Crystal  Space group  Theory  Result
Al$_4$Ga$_3$P$_7$  R3m, no. 160  DFT (r2SCAN)  unit cell volume (hexagonal axes) 858.2 Å³; number of formula units Z 3
HfY$_2$MgO$_6$  R$\bar{3}$, no. 148  DFT (r2SCAN)  unit cell volume (hexagonal axes, Z = 3) 372.1 Å³; volume per atom 12.40 Å³
TiAgAl2  P4/mmm  DFT (PBEsol)  cell volume V (4 atoms) 63.35 Å³; volume per atom 15.84 Å³
Mg$_2$Li$_2$SbAs  P4mm, no. 99  DFT (LDA)  cell volume V 125.9 Å³; number of atoms in the cell 6; volume per atom 20.98 Å³